Crystal; Space group; Theory; Remark; Result
Cu2 Ge1 Lu1 P1; #107; GGA-PBEsol; -; unit-cell volume (10 atoms) 151.3 Å³
Nb2 O8 Si1 Sr1; #12; HSE12s; -; "unit cell volume 345.0 Å³; number of atoms in the cell 24"
AuPd2Zn; P4/mmm; HSE06 hybrid DFT; doubtful: it relaxed to a cell whose proportions differ from the given one's by over 8%; "unit-cell volume 61.58 Å³; number of formula units Z 1; volume per atom 15.40 Å³"
CaB6; Pm-3m; r2SCAN meta-GGA; -; "unit-cell volume (7 atoms) 70.77 Å³; volume per atom 10.11 Å³"
Cr1 N1 Sc1 V2; #123; HSE06 hybrid DFT; doubtful: the cells may be in different spin or electronic states, so their differences needn't come from the stated change; "unit cell volume 62.37 Å³; number of formula units Z 1"
C5 Nb2 Si3; #156; OFR2; -; unit-cell volume (Z = 1) 119.3 Å³
Pa1 Si2 Tc2; #139; r2SCAN meta-GGA; -; "volume of the unit cell 169.1 Å³; number of formula units Z 2; volume per atom 16.91 Å³"
Heusler MnCu₂Sb; -; TM; -; conventional cell volume (Z = 4) 233.3 Å³